DFT results

- Rb2Al2O(PO4)2 (space group P-1): r²SCAN energy above hull 11 meV/atom, cohesive energy 5.51 eV/atom, density 3.08 g/cm³
- monoclinic SrEu(CN₂)Cl₂ (space group No. 8): r²SCAN distance to the next valence band of its spin 0.00 eV
- amorphous Al34Hf34Ta32 oxide: r2SCAN+rVV10 (remark: a learned potential made the glass) density 7.083 g/cm³, Young's modulus 124 GPa, mean coordination of the cations 5.51, mean bond length 1.979 Å, formation energy -3.30 eV/atom
- monoclinic Cu₂GeS₃(010)/tetragonal ZrO₂(100): r2SCAN+rVV10 work of separation 1.23 J/m², shortest distance across 1.83 Å, interface dipole 2.58 eV
- Sr2Cr3As2O2 (space group I4/mmm), spins ferromagnetic: vdW-DF-cx calculated band gap 0.00 eV
- triclinic Sr₃IrO₆ (space group No. 1): r²SCAN magnetic moment 0.00 μB per atom
- orthorhombic Ga₂InPAs₂ (space group No. 44): r²SCAN electron effective mass 0.06 electron masses
- triclinic C₁₀H₆BrNO₂ (space group No. 2): r2SCAN+rVV10 bulk modulus 13 GPa
- hexagonal Y₃Mg₃PtCuAg (space group No. 174): r²SCAN wavelength (dip in reflectance) 560 nm, reflectance (dip in reflectance) 59 %
- Ti2WAl3 (space group P2/m): r2SCAN+D3(BJ) density of states within about 0.4 eV of the Fermi level 0.570 states/eV per atom
- CdSb-type ZnSb: B3LYP calculated least direct gap 1.01 eV
- tetragonal ordered Mg₀.₂Cd₀.₈S (space group No. 82): PBEsol, with HSE06's band energies acoustic phonons' share of the electrons' resistance, to the nearest 5% 5 %, momentum relaxation time of electrons 38 fs, electron mobility from full matrix elements, along the best axis 320 cm²/(V s), size of the Seebeck coefficient with 10¹⁸ electrons per cm³, by that model 250 μV/K, electrons' density-of-states mass on HSE06's bands 0.20 mₑ, electron mobility in the basal plane, where the crystal is tetragonal, trigonal or hexagonal 310 cm²/(V s)